DFT results

Sr7CaSn8O24 [Pm-3m]; MACE-MPA-0 (machine-learned potential); conventional cell volume: 553.0 Å³; number of formula units Z: 1
Ba2ZrSnO6 [P4/mmm, tetragonal]; GGA-PBE; conventional cell volume: 151.7 Å³; number of atoms in the cell: 10
LaPt6Ge3Si [P-6m2]; r²SCAN; conventional cell volume: 183.1 Å³; number of formula units Z: 1
ordered CrSe0.5S0.5 [C222, orthorhombic]; r²SCAN; conventional cell volume (8 atoms): 170.1 Å³
AgNSiO [Cmcm, orthorhombic]; r2SCAN+rVV10; conventional cell volume: 258.7 Å³; number of formula units Z: 4
MgMn2Pt9 [P4/mmm, tetragonal]; r²SCAN; conventional cell volume: 180.1 Å³; number of formula units Z: 1
Y2Ir2O7 (yttrium iridate) [Fd-3m, cubic]; r²SCAN; conventional cell volume (88 atoms): 1051 Å³
K2AuBiI6 [Fm-3m, cubic]; PET-OMAD-S (machine-learned potential); conventional cell volume: 1653 Å³; number of atoms in the cell: 40; volume per atom: 41.33 Å³
Li4SeSO8 [P-1, triclinic]; GGA-PBEsol; conventional cell volume: 347.8 Å³; number of atoms in the cell: 28; volume per atom: 12.42 Å³
MnFe6Pd [P4/mmm, tetragonal]; GGA-PBEsol; conventional cell volume: 93.17 Å³; number of formula units Z: 1
KRbSnI6 [Pc, monoclinic]; PBEsol+D3(BJ) (remark: doubtful: it relaxed to a cell whose proportions differ from the given one's by over 8%); conventional cell volume (18 atoms): 673.1 Å³
D022-TiGa3 [I4/mmm]; MACE-MPA-0 (machine-learned potential); conventional cell volume: 124.8 Å³; number of formula units Z: 2; volume per atom: 15.61 Å³